Simulation summary

We ran DFT-r2SCAN on Ni2Ga2Si (No. 156) and found that its magnetic moment is 0.00 μB/formula unit.
We ran DFT-HSE06 on MnAlIn (No. 74) (remark: not the ground state) and found that its magnetic moment is 3.46 μB/formula unit.
We ran DFT-r2SCAN on ReNF (No. 62) and found that its magnetic moment is 0.00 μB/formula unit.
When VMoO5 (P4/n) is calculated with DFT-r2SCAN (remark: doubtful; other calculations of this phase find no net moment), the magnetic moment is 1.00 μB/formula unit.